Computed values

Compound, Space group, Theory, net magnetic moment μ [μB per atom]
TaCoRhGa, F-43m, r2SCAN, 0.50
nickel cobalt sulfide Ni3Co3S8, #166, r2SCAN, 0.17